Simulation summary

Task: estimate the PBEsol+DMFT result for La2Co2AlSi (lanthanum cobalt aluminum silicide) (P4mm).
Answer: Sommerfeld coefficient 11.784 mJ/(mol K²)